Calculated properties

According to DFT-PBEsol, TiTaNb₂ (space group P4mm) has a unit cell volume (Z = 1) of 69.00 Å³ and a volume per atom of 17.25 Å³.
According to DFT-PBEsol, Ti₃Mo₂Cu₅ (space group P3m1) has a volume of the unit cell (10 atoms) of 138.2 Å³.
According to DFT (r2SCAN), LiSr₃Fe₂N₃ (space group Cccm) has a volume of the unit cell (36 atoms) of 645.8 Å³.
At the DFT (r2SCAN) level, UB₆O₁₂ (space group Pc) shows a volume of the unit cell of 475.8 Å³, a number of atoms in the cell of 38 and a volume per atom of 12.52 Å³.
According to r²SCAN+rVV10, Na₂PbCdTe₄ (space group I4̄) has a volume of the unit cell (Z = 2) of 606.2 Å³.
According to rVV10, C₂H₃P (space group Cmc2₁) (remark: doubtful: two programs disagree under rVV10) has a volume of the conventional unit cell (24 atoms) of 310.9 Å³.
At the PET-OMAD-S+D3(BJ) (machine-learned potential) level, As₄P₃Cl₃ (space group Pc) shows a cell volume V (20 atoms) of 429.7 Å³.
According to DFT (LDA), AgAl3 (space group Pmmm) has a cell volume (Z = 1) of 63.64 Å³.
At the MACE-MPA-0 (machine-learned potential) level, W₂Se (space group C2/m) shows a volume of the conventional unit cell (24 atoms) of 430.8 Å³ and a volume per atom of 17.95 Å³.
According to DFT (r2SCAN), Ag₃PbGe₄P₆ (space group Fmm2) has a conventional cell volume (112 atoms) of 2314 Å³.
According to vdW-DF-cx, K₃Nb₂AsSe₁₁ (space group Cc) has a volume of the conventional unit cell of 1849 Å³, a number of formula units Z of 4 and a volume per atom of 27.19 Å³.
According to vdW-DF-C09, MgZn₃S₃Se (space group Cm) has a unit cell volume of 334.8 Å³, a number of formula units Z of 2 and a volume per atom of 20.93 Å³.
According to SevenNet-0+D3(BJ) (machine-learned potential), BaSi₂O₅ (space group C2/m) has a unit cell volume of 542.2 Å³ and a number of formula units Z of 6.
According to DFT-PBEsol, Zr₃Mo (space group P4/nmm) has a unit cell volume (8 atoms) of 161.1 Å³.
At the BEEF-vdW level, Hg₃Zn₂S₂Te₃ (space group Imm2) shows a unit cell volume of 608.2 Å³ and a number of formula units Z of 2.
At the DFT-PBE level, GeSnO₃ (space group Amm2) shows a conventional cell volume of 139.0 Å³ and a number of formula units Z of 2.